{"compound": "TaZrC2", "space_group": "P-4m2, no. 115", "method": "DFT (r2SCAN)", "cell volume (4 atoms) [Å³]": 60.44, "volume per atom [Å³]": 15.11}
{"compound": "YPt2Ge", "space_group": "Pnma", "method": "r2SCAN+rVV10", "cell volume (Z = 4) [Å³]": 288.6}
{"compound": "Ta2NbN3", "space_group": "P-62m", "method": "revPBE", "cell volume (6 atoms) [Å³]": 69.97}
{"compound": "HoB2", "space_group": "P6/mmm, no. 191", "method": "revPBE", "cell volume [Å³]": 36.27, "number of formula units Z": 1}
{"compound": "AlInGa3P5", "space_group": "Cm", "method": "GFN1-xTB (tight binding)", "cell volume [Å³]": 911.1, "number of formula units Z": 4}
{"compound": "GaAl2P2Sb", "space_group": "Imm2, no. 44", "method": "PET-OMat-S (machine-learned potential)", "cell volume [Å³]": 283.8, "number of formula units Z": 2}
{"compound": "Ti2PdZn", "space_group": "P4/mmm, no. 123", "method": "MACE-MPA-0 (machine-learned potential)", "cell volume [Å³]": 63.00, "number of atoms in the cell": 4}
{"compound": "ScHfAg2", "space_group": "P4/mmm, no. 123", "method": "rev-vdW-DF2", "cell volume [Å³]": 78.81, "number of formula units Z": 1}
{"compound": "ordered PbS0.6Te0.4", "space_group": "R-3m, no. 166", "method": "DFT-PBEsol", "cell volume (hexagonal axes, 30 atoms) [Å³]": 854.3}
{"compound": "CaAgMgSi2", "space_group": "I-4m2, no. 119", "method": "DFT (LDA)", "cell volume [Å³]": 188.6, "number of atoms in the cell": 10}
{"compound": "Ti2Pt2GeSi", "space_group": "R3m, no. 160", "method": "vdW-DF-cx", "cell volume (hexagonal axes, 18 atoms) [Å³]": 309.8}
{"compound": "Ti2N2Se", "space_group": "C2/m, no. 12", "method": "DFT (r2SCAN)", "cell volume (10 atoms) [Å³]": 128.4}
{"compound": "Ni5Si", "space_group": "Cmmm, no. 65", "method": "MS-PBEl", "cell volume (Z = 2) [Å³]": 125.2}
{"compound": "ZnBe(SeCN)4", "space_group": "P21, no. 4", "method": "DFT (r2SCAN)", "cell volume [Å³]": 645.4, "number of atoms in the cell": 28, "volume per atom [Å³]": 23.05}
{"compound": "In3AlP3As", "space_group": "Cm, no. 8", "method": "GFN1-xTB (tight binding)", "cell volume [Å³]": 401.9, "number of atoms in the cell": 16}
{"compound": "NbAgGe2", "space_group": "P4/nmm, no. 129", "method": "DFT (LDA)", "cell volume [Å³]": 127.6, "number of atoms in the cell": 8}
{"compound": "Co3Ag2Cu2", "space_group": "R3m", "method": "MACE-MPA-0 (machine-learned potential)", "cell volume (hexagonal axes) [Å³]": 282.3, "number of atoms in the cell": 21, "volume per atom [Å³]": 13.44}
{"compound": "RuNiGe4", "space_group": "R-3m, no. 166", "method": "DFT (r2SCAN)", "cell volume (hexagonal axes, 18 atoms) [Å³]": 288.8}
{"compound": "NaInS2", "space_group": "R-3m, no. 166", "method": "DFT-PBE", "cell volume (hexagonal axes) [Å³]": 260.8, "number of atoms in the cell": 12}
{"compound": "MnP-type PdGe", "space_group": "Pnma, no. 62", "method": "PET-OMat-S (machine-learned potential)", "cell volume [Å³]": 133.0, "number of atoms in the cell": 8}
{"compound": "SiGe", "space_group": "Amm2, no. 38", "method": "DFT (r2SCAN)", "cell volume [Å³]": 341.7, "number of formula units Z": 8, "volume per atom [Å³]": 21.36}
{"compound": "Cu2MnAl Heusler alloy", "space_group": "Fm-3m", "method": "LAK", "cell volume [Å³]": 216.3, "number of atoms in the cell": 16}
{"compound": "Zr6ON2", "space_group": "P42/mnm, no. 136", "method": "DFT (r2SCAN)", "cell volume (Z = 2) [Å³]": 289.4}
{"compound": "Nb3V2", "space_group": "Fmmm, no. 69", "method": "HSE12", "remark": "doubtful: it relaxed to a cell whose proportions differ from the given one's by over 8%", "cell volume [Å³]": 320.3, "number of formula units Z": 4, "volume per atom [Å³]": 16.01}